Computed values

orthorhombic Rb₂As₃ (Fmmm), p-type conduction by HSE06 + spin-orbit coupling -> Seebeck coefficient α for a doping density of 1e+18/cm³ at 300 K 433 μV/K, Seebeck coefficient α for a doping density of 1e+19/cm³ at 300 K 241 μV/K, Seebeck coefficient α for a doping density of 1e+20/cm³ at 300 K 88 μV/K, Seebeck coefficient α for a doping density of 1e+21/cm³ at 300 K 25 μV/K